Calculations on Ag2Ge4HfNb (No. 99) with DFT-r2SCAN yield a hull distance of 108 meV/atom, an E_coh of 4.47 eV per atom, an electronic density of states at the Fermi level N(EF) of 0.24 per eV per atom, a γ_band of 4.48 mJ/(mol K²), a ρ_calc of 9.35 g/cm^3 and a formation enthalpy with spin-orbit coupling of -0.212 eV per atom.

With DFT-r2SCAN, we obtain for HfN6Na3U2 (No. 12) a hull distance of 0.0 meV/atom, an E_coh of 5.40 eV per atom, an electronic density of states at the Fermi level N(EF) of 0.12 per eV per atom, a γ_band of 3.5 mJ/(mol K²), a ρ_calc of 7.92 g/cm^3 and a formation enthalpy with spin-orbit coupling of -1.336 eV per atom.

With r²SCAN+U, we obtain for Fe2O9OsSr3 (No. 164) a hull distance of 0.0 meV/atom, an electronic density of states at the Fermi level N(EF) of 0.30 per eV per atom, a γ_band of 10.8 mJ/(mol K²), a ρ_calc of 6.42 g/cm^3 and a formation enthalpy with spin-orbit coupling of -2.310 eV per atom.

With r²SCAN+rVV10, we obtain for Ag2S2SbSe (No. 36) a hull distance of 119 meV/atom, an E_coh of 3.09 eV per atom, an electronic density of states at the Fermi level N(EF) of 0.40 per eV per atom, a γ_band of 5.70 mJ/(mol K²), a ρ_calc of 5.25 g/cm^3 and a formation enthalpy with spin-orbit coupling of -0.086 eV per atom.

Calculations on K2TlCu2Cl6 (C2/m) with r²SCAN+U+rVV10 yield a hull distance of 95 meV/atom, an electronic density of states at the Fermi level N(EF) of 0.50 per eV per atom, a γ_band of 12.9 mJ/(mol K²), a ρ_calc of 3.32 g/cm^3 and a formation enthalpy with spin-orbit coupling of -1.268 eV per atom.

Calculations on AgOsTh2 (No. 11) with DFT-r2SCAN yield a hull distance of 4 meV/atom, an E_coh of 6.01 eV per atom, an electronic density of states at the Fermi level N(EF) of 0.61 per eV per atom, a γ_band of 5.76 mJ/(mol K²), a ρ_calc of 12.46 g/cm^3 and a formation enthalpy with spin-orbit coupling of -0.289 eV per atom.

Calculations on OsSc2Zn (No. 123) with DFT-r2SCAN yield a hull distance of 0.0 meV/atom, an E_coh of 4.91 eV per atom, an electronic density of states at the Fermi level N(EF) of 0.51 per eV per atom, a γ_band of 4.80 mJ/(mol K²), a ρ_calc of 8.17 g/cm^3 and a formation enthalpy with spin-orbit coupling of -0.491 eV per atom.

With DFT-r2SCAN, we obtain for Ga5RhZr3 (No. 189) a hull distance of 0.0 meV/atom, an E_coh of 4.82 eV per atom, an electronic density of states at the Fermi level N(EF) of 0.33 per eV per atom, a γ_band of 7.02 mJ/(mol K²) and a ρ_calc of 7.79 g/cm^3.

Calculations on SrPdGe2 (R-3m) with DFT-r2SCAN yield a hull distance of 33 meV/atom, an E_coh of 4.07 eV per atom, an electronic density of states at the Fermi level N(EF) of 0.27 per eV per atom, a γ_band of 2.52 mJ/(mol K²) and a ρ_calc of 6.40 g/cm^3.

With DFT-r2SCAN, we obtain for CoIr3 (No. 25) a hull distance of 32 meV/atom, an E_coh of 6.49 eV per atom, an electronic density of states at the Fermi level N(EF) of 0.78 per eV per atom, a γ_band of 7.36 mJ/(mol K²), a ρ_calc of 19.4 g/cm^3 and a formation enthalpy with spin-orbit coupling of 0.029 eV per atom.

With DFT-r2SCAN, we obtain for TaNbInC (P-6m2) a hull distance of 27 meV/atom, an E_coh of 6.60 eV per atom, an electronic density of states at the Fermi level N(EF) of 0.40 per eV per atom, a γ_band of 3.80 mJ/(mol K²), a ρ_calc of 10.62 g/cm^3 and a formation enthalpy with spin-orbit coupling of -0.500 eV per atom.

Calculations on Ni4PdCu4 (I4/mmm) with DFT-r2SCAN yield a hull distance of 78 meV/atom, an E_coh of 4.22 eV per atom, an electronic density of states at the Fermi level N(EF) of 0.73 per eV per atom, a γ_band of 15.48 mJ/(mol K²) and a ρ_calc of 9.60 g/cm^3.

Calculations on IrO6Pd2 (No. 58) with DFT-r2SCAN yield a hull distance of 0.0 meV/atom, an E_coh of 4.23 eV per atom, an electronic density of states at the Fermi level N(EF) of 0.20 per eV per atom, a γ_band of 4.23 mJ/(mol K²), a ρ_calc of 8.71 g/cm^3 and a formation enthalpy with spin-orbit coupling of -0.643 eV per atom.

With DFT-r2SCAN, we obtain for BiCuHf3 (No. 12) a hull distance of 92 meV/atom, an E_coh of 5.18 eV per atom, an electronic density of states at the Fermi level N(EF) of 0.75 per eV per atom, a γ_band of 8.85 mJ/(mol K²), a ρ_calc of 12.73 g/cm^3 and a formation enthalpy with spin-orbit coupling of -0.115 eV per atom.

With DFT-r2SCAN, we obtain for Ba3Cu4Pd4 (No. 217) a hull distance of 95 meV/atom, an E_coh of 3.76 eV per atom, an electronic density of states at the Fermi level N(EF) of 0.13 per eV per atom, a γ_band of 3.3 mJ/(mol K²) and a ρ_calc of 7.42 g/cm^3.

Calculations on Al3Ca3NiSn2 (No. 189) with DFT-r2SCAN yield a hull distance of 131 meV/atom, an E_coh of 3.63 eV per atom, an electronic density of states at the Fermi level N(EF) of 0.32 per eV per atom, a γ_band of 6.84 mJ/(mol K²), a ρ_calc of 4.13 g/cm^3 and a formation enthalpy with spin-orbit coupling of -0.494 eV per atom.